DFT results

Calculations on Sn2LiNaS5 (space group C222_1) with DFT-r2SCAN yield a total spin moment of 0.00 μB per formula unit.
Calculations on IrSc2 (space group Fd-3m) with DFT-r2SCAN yield a total spin moment of 0.00 μB per formula unit.